Formula, Symmetry, Functional, Result
K3(BF4)F2, "Cmc21, orthorhombic", r²SCAN+SOC, valence-band spin splitting 23 meV; spin splitting Δ_CB 0.00 meV
Ba3YWAs5, "P-1, triclinic", r2SCAN meta-GGA, mass density 5.42 g cm⁻³; signed distance to the hull of all other phases (positive above) 129 meV/atom; atomisation energy per atom 4.33 eV/atom